Calculated properties

monoclinic B4 Cu1 O10 Y2 [P2<sub>1</sub>/c] (at 600 K) was studied in r²SCAN, where its a-axis κ<sub>ph</sub> within one 100 nm crystallite equals 3.1 W/(m K), its κ<sub>L</sub> along b in a single 100 nm grain equals 3.3 W/(m K) and its c-axis lattice thermal conductivity of a single 100 nm grain equals 4.9 W/(m K).
Within r²SCAN+rVV10, trigonal Ge3 Se2 Te1 [P3m1] (at 300 K) is found to have an a-axis κ<sub>ph</sub> within one 100 nm crystallite of 2.2 W/(m K), a κ<sub>L</sub> along b in a single 100 nm grain of 2.2 W/(m K) and a c-axis lattice thermal conductivity of a single 100 nm grain of 1.0 W/(m K).
Within r²SCAN+rVV10, tetragonal ordered Hg<sub>0.5</sub>Zn<sub>0.5</sub>Te [P-4m2] (at 300 K) is found to have an a-axis κ<sub>ph</sub> within one 100 nm crystallite of 1.3 W/(m K), a κ<sub>L</sub> along b in a single 100 nm grain of 1.3 W/(m K) and a c-axis lattice thermal conductivity of a single 100 nm grain of 0.75 W/(m K).
Within r²SCAN, MgGa2SnN4 [I-42m] (at 300 K) is found to have an a-axis κ<sub>ph</sub> within one 100 nm crystallite of 21 W/(m K), a κ<sub>L</sub> along b in a single 100 nm grain of 21 W/(m K) and a c-axis lattice thermal conductivity of a single 100 nm grain of 19 W/(m K).
orthorhombic O3 Pb1 Rb2 [Cmc2<sub>1</sub>] (at 300 K) was studied in r²SCAN, where its a-axis κ<sub>ph</sub> within one 100 nm crystallite equals 0.76 W/(m K), its κ<sub>L</sub> along b in a single 100 nm grain equals 0.76 W/(m K) and its c-axis lattice thermal conductivity of a single 100 nm grain equals 1.5 W/(m K).
monoclinic Ag1 O7 Sc1 V2 [C2] (at 300 K) was studied in r²SCAN, where its a-axis κ<sub>ph</sub> within one 100 nm crystallite equals 1.4 W/(m K), its κ<sub>L</sub> along b in a single 100 nm grain equals 1.0 W/(m K) and its c-axis lattice thermal conductivity of a single 100 nm grain equals 1.6 W/(m K).
monoclinic K1 Pr1 Se4 Si1 [P2<sub>1</sub>] (at 600 K) was studied in r²SCAN+rVV10, where its a-axis κ<sub>ph</sub> within one 100 nm crystallite equals 0.48 W/(m K), its κ<sub>L</sub> along b in a single 100 nm grain equals 0.46 W/(m K) and its c-axis lattice thermal conductivity of a single 100 nm grain equals 0.28 W/(m K).
orthorhombic As1 Cu1 Na2 [Cmcm] (at 300 K) was studied in r²SCAN, where its a-axis κ<sub>ph</sub> within one 100 nm crystallite equals 1.5 W/(m K), its κ<sub>L</sub> along b in a single 100 nm grain equals 1.5 W/(m K) and its c-axis lattice thermal conductivity of a single 100 nm grain equals 2.4 W/(m K).